Computed values

MoW2Nb3 (space group No. 10) | r2SCAN | shortest distance from W to its first shell of neighbours: 2.677 Å | longest distance from W to its first shell of neighbours: 3.276 Å